Computed values

With r2SCAN meta-GGA, we obtain for CaPr2Si2 (P4/mbm) a phonon-limited resistivity at 300 K of 68.2 μΩ cm.
Calculations on La8As3SeS4 (R-3m) with r2SCAN meta-GGA yield a phonon-limited resistivity at 300 K of 27.0 μΩ cm.
With r2SCAN meta-GGA, we obtain for CaLaCuSi3 (#69) a phonon-limited resistivity at 300 K of 46.0 μΩ cm.
Calculations on Ti3VCN3 (#25) with DFT (PBEsol) yield a phonon-limited resistivity at 300 K of 34.1 μΩ cm.